According to r²SCAN+D3, amorphous As27Ga8Se65 (remark: a learned potential made the glass) has a computed band gap Eg excluding band-tail states of 1.634 eV.

According to HSE06 hybrid DFT, Se0.455Te0.245Ge0.21Si0.09 glass (remark: a learned potential made the glass) has a computed band gap Eg excluding band-tail states of 1.863 eV.

At the HSE06 hybrid DFT level, Se0.46Ge0.39Si0.15 glass (remark: a learned potential made the glass) shows a computed band gap Eg excluding band-tail states of 1.851 eV.